First-principles data

Calculations on PdS2 on SnS2 with r²SCAN+rVV10 with HSE06 band edges yield a band offset CBM(PdS2) − CBM(SnS2) of 0.888 eV.